Zr6RhAu5 (C2/m)
functional: r2SCAN meta-GGA
volume: 19.4 Å^3/atom